{"formula": "Ba2Pd6SiB", "sg": "R-3m", "xc": "r²SCAN", "plasma frequency [eV]": 2.76, "root-mean-square Fermi velocity [×10⁵ m/s]": 3.31, "resistivity–mean free path product (ρλ) [×10⁻¹⁶ Ω m²]": 24.2, "min. plasma freq. [eV]": 2.20, "plasma frequency along the direction where it is highest [eV]": 3.01, "ρλ along the most favorable axis [×10⁻¹⁶ Ω m²]": 20.2}
{"formula": "CaScGaS4", "sg": "Imma", "xc": "r²SCAN", "hole effective mass along [100] [mₑ]": 0.37, "hole effective mass along [001] [mₑ]": 1.1, "hole effective mass along the b axis [mₑ]": 3.5}
{"formula": "Ir3Co", "sg": "P-6m2", "case": "Ru substituting for Co, 1 in 9", "xc": "vdW-DF2", "remark": "doubtful: it includes the strain energy of another functional's geometry", "substitution energy [eV]": 0.09}
{"formula": "Er2ReB6", "sg": "Pbam", "xc": "r²SCAN", "density of states at the Fermi level with spin-orbit coupling [per eV per atom]": 0.18}
{"formula": "Nb2OsB2", "sg": "P4/mnc", "xc": "r²SCAN", "principal component of the electric field gradient at the niobium site [×10²¹ V/m²]": -3.78, "asymmetry parameter of the electric field gradient at Nb": 0.57, "Nb NQCC (absolute value) [MHz]": 29.3, "max. NQR freq. (Nb) [MHz]": 4.75, "principal component of the electric field gradient at the boron site [×10²¹ V/m²]": -0.29}
{"formula": "Ti5BSb3", "sg": "P63/mcm", "xc": "r²SCAN", "imaginary part of the dielectric constant due to interband transitions at 0.5 eV": 75, "imaginary part of the dielectric constant due to interband transitions at 0.75 eV": 48, "imaginary part of the dielectric constant due to interband transitions at 1 eV": 36, "imaginary part of the dielectric constant due to interband transitions at 1.25 eV": 29, "imaginary part of the dielectric constant due to interband transitions at 1.5 eV": 22, "imaginary part of the dielectric constant due to interband transitions at 2 eV": 21}
{"formula": "AlB2-type YbSi2(10-11)/tetragonal Ga2AsP(100) [zincblende (110)]", "xc": "r2SCAN+rVV10", "minimum distance across the interface d_min [Å]": 2.56, "interfacial dipole shift [eV]": -0.817}
{"formula": "CsCl-type SmRh(100)/cubic NaCl(100)", "xc": "r2SCAN+rVV10", "minimum distance across the interface d_min [Å]": 2.56, "interfacial dipole shift [eV]": 1.44}